Zr3TiC2Ge2 (P3m1) was studied in DFT (PBEsol), where its cell volume V equals 122.9 Å³, its number of formula units Z equals 1 and its volume per atom equals 15.36 Å³.